At the r²SCAN level, gamma-SnF2 (P4_12_12) shows a tin electric field gradient (Vzz) of -22.1 ×10²¹ V/m², a ηQ(Sn) of 0.17, a fluorine electric field gradient (Vzz) of 9.80 ×10²¹ V/m² and a ηQ(F) of 0.19.
According to r²SCAN, Sc4Mg5 (I4/mmm) has a scandium electric field gradient (Vzz) of 1.41 ×10²¹ V/m², a ηQ(Sc) of 0.64, an absolute value of the nuclear quadrupole coupling constant of scandium of 7.48 MHz and a highest pure quadrupole resonance frequency of scandium of 1.53 MHz.
According to r²SCAN, orthorhombic Co6 Fe1 Ga5 (Cmmm) has an iron electric field gradient (Vzz) of -0.73 ×10²¹ V/m² and a ηQ(Fe) of 0.78.
According to r²SCAN, CuAg4 (C2/m) has a copper electric field gradient (Vzz) of 0.21 ×10²¹ V/m², a ηQ(Cu) of 0.66, an absolute value of the nuclear quadrupole coupling constant of copper of 1.09 MHz and a highest pure quadrupole resonance frequency of copper of 0.585 MHz.
At the r²SCAN level, La2Rh8As (Amm2) shows a lanthanum electric field gradient (Vzz) of 3.91 ×10²¹ V/m², a ηQ(La) of 0.51, an absolute value of the nuclear quadrupole coupling constant of lanthanum of 19.5 MHz, a highest pure quadrupole resonance frequency of lanthanum of 4.06 MHz, an arsenic electric field gradient (Vzz) of -4.27 ×10²¹ V/m² and a ηQ(As) of 0.10.
At the r²SCAN level, rhombohedral C2 Sn1 Ti4 (R-3m) shows a tin electric field gradient (Vzz) of -30.2 ×10²¹ V/m², a ηQ(Sn) of 0.00, a carbon electric field gradient (Vzz) of 0.18 ×10²¹ V/m² and a ηQ(C) of 0.00.
At the r²SCAN level, BaMgInGe2 (I-4m2) shows a germanium electric field gradient (Vzz) of -13.0 ×10²¹ V/m², a ηQ(Ge) of 0.63, an absolute value of the nuclear quadrupole coupling constant of germanium of 61.4 MHz and a highest pure quadrupole resonance frequency of germanium of 9.90 MHz.
At the r²SCAN+rVV10 level, triclinic Br8 Hg2 In1 K1 (P-1) shows a potassium electric field gradient (Vzz) of -1.41 ×10²¹ V/m², a ηQ(K) of 0.54, an absolute value of the nuclear quadrupole coupling constant of potassium of 2.05 MHz, a highest pure quadrupole resonance frequency of potassium of 1.08 MHz, an indium electric field gradient (Vzz) of -10.9 ×10²¹ V/m² and a ηQ(In) of 0.06.
At the r²SCAN level, hexagonal Al3 Hf1 Ti5 (P6_3/mcm) shows a hafnium electric field gradient (Vzz) of 8.50 ×10²¹ V/m², a ηQ(Hf) of 0.00, an absolute value of the nuclear quadrupole coupling constant of hafnium of 693 MHz, a highest pure quadrupole resonance frequency of hafnium of 148 MHz, an aluminum electric field gradient (Vzz) of 0.98 ×10²¹ V/m² and a ηQ(Al) of 0.64.
According to r²SCAN, Ce2CrN3 (Immm) has a chromium electric field gradient (Vzz) of -9.03 ×10²¹ V/m², a ηQ(Cr) of 0.92, an absolute value of the nuclear quadrupole coupling constant of chromium of 32.8 MHz and a highest pure quadrupole resonance frequency of chromium of 18.6 MHz.
At the r²SCAN+rVV10 level, trigonal Br6 Ca1 In1 Y1 (P-31c) shows a calcium electric field gradient (Vzz) of 0.171 ×10²¹ V/m², a ηQ(Ca) of 0.00, an absolute value of the nuclear quadrupole coupling constant of calcium of 0.168 MHz, a highest pure quadrupole resonance frequency of calcium of 0.036 MHz, an yttrium electric field gradient (Vzz) of -0.24 ×10²¹ V/m² and a ηQ(Y) of 0.00.
According to r²SCAN, monoclinic Ag2 Mg3 Sr4 (C2/m) has a silver electric field gradient (Vzz) of 5.32 ×10²¹ V/m² and a ηQ(Ag) of 0.46.